Simulation summary

r2SCAN meta-GGA run on Ti4CoC2 [Cmcm], (023) facet finished: γ_surf = 2.34 J m⁻²
r2SCAN meta-GGA run on HfN [R-3m], (01-18) surface finished: γ_surf = 1.99 J m⁻²
DFT (PBEsol) run on Li3NiIr5Zn [Cm], (201) surface, no spin finished: γ_surf = 1.96 J m⁻²
r2SCAN+rVV10 run on Tl8S3I2 [C2/m], (10-1) facet (remark: perhaps lowered by a distortion) finished: γ_surf = 0.24 J m⁻²
r2SCAN meta-GGA run on CePd5As [R-3], (01-12) surface finished: γ_surf = 1.38 J m⁻²
r2SCAN+rVV10 run on Sr3In2P4 [Pnnm], (010) facet, outermost layer Sr, subsurface P finished: γ_surf = 0.92 J m⁻²
r2SCAN+rVV10 run on chalcopyrite ZnGeSb2, (116) facet finished: γ_surf = 0.70 J m⁻²
r2SCAN meta-GGA run on LiSrAs [Pnma], (111) facet finished: γ_surf = 0.78 J m⁻²
SevenNet-l3i5 (machine-learned potential) run on Al4N2PAs [P3m1], (11-20) surface, 8.8 Å film finished: γ_surf = 0.08 J m⁻²
r2SCAN meta-GGA run on MgNiIr5CdB2 [P2/m], (10-3) surface, no spin finished: γ_surf = 2.13 J m⁻²
r2SCAN+SOC run on CaBi2F8 [I4/mmm], (100) surface, 8.4 Å film (remark: doubtful: it includes the strain energy of another functional's geometry) finished: γ_surf = 0.31 J m⁻²
DFT-LDA run on MoCo3Si5 [P3m1], (11-20) facet, film thickness 7.5 Å (remark: doubtful: it includes the strain energy of another functional's geometry) finished: γ_surf = 2.35 J m⁻²
r2SCAN meta-GGA run on platinum monoboride (PtB) [P-3m1], (01-11) facet finished: γ_surf = 1.58 J m⁻²
r2SCAN meta-GGA run on BeZn3S4 [I-42m], (100) facet, film thickness 13.1 Å finished: γ_surf = 1.46 J m⁻²
r2SCAN+SOC run on Sc4FeBi [C2/c], (001) facet, film thickness 10.3 Å finished: γ_surf = 1.35 J m⁻²
r2SCAN meta-GGA run on La4Rh3Au [Pmm2], (112) facet finished: γ_surf = 0.94 J m⁻²
r2SCAN+rVV10 run on C4N4S3 [P21/m], (001) facet finished: γ_surf = 0.14 J m⁻²
r2SCAN+rVV10 run on BiInS2 [R-3m], (10-11) surface, ending in half a plane of Bi over S finished: γ_surf = 0.49 J m⁻²
r2SCAN meta-GGA run on Ba2NH [P-3m1], (11-20) surface, 9.6 Å film finished: γ_surf = 0.61 J m⁻²
r2SCAN meta-GGA run on YHf2WRe5 [C2221], (112) facet finished: γ_surf = 2.86 J m⁻²
r2SCAN meta-GGA run on BaLu2Se4 [Pnma], (111) facet finished: γ_surf = 0.73 J m⁻²
r2SCAN+rVV10 run on molybdenum trioxide-II, (001) facet, outermost layer O, subsurface Mo finished: γ_surf = 0.21 J m⁻²
r2SCAN+rVV10 run on LiBa2In7 [P-4m2], (112) facet finished: γ_surf = 0.72 J m⁻²
DFT (PBEsol) run on Mg2Cd3STe4 [Imm2], (100) facet, film thickness 9.0 Å finished: γ_surf = 0.30 J m⁻²
r2SCAN+rVV10 run on PbSn3Te4 [Pm-3m], (100) surface finished: γ_surf = 0.34 J m⁻²
r2SCAN+rVV10 run on chalcopyrite zinc silicon arsenide, (102) facet finished: γ_surf = 0.95 J m⁻²
r2SCAN+rVV10 run on Sr(SH)I [P63mc], (10-10) surface finished: γ_surf = 0.34 J m⁻²
r2SCAN meta-GGA run on orthorhombic distrontium germanide, (101) facet, outermost layer SrGe, subsurface Sr finished: γ_surf = 0.74 J m⁻²
DFT-LDA run on IrPt [I41/amd], (001) facet, film thickness 15.5 Å (remark: doubtful: it includes the strain energy of another functional's geometry) finished: γ_surf = 2.92 J m⁻²
PET-MAD-S 1.6 (machine-learned potential) run on TiMo2RuN4 [P-3m1], (11-20) facet, film thickness 7.1 Å finished: γ_surf = 2.38 J m⁻²
r2SCAN meta-GGA run on Co12Pt17 [I-43m], (211) facet finished: γ_surf = 2.06 J m⁻²
HSE06 hybrid DFT run on La4Cu2O [I4/mmm], (100) surface, 4.9 Å film (remark: doubtful: it includes the strain energy of another functional's geometry) finished: γ_surf = 0.84 J m⁻²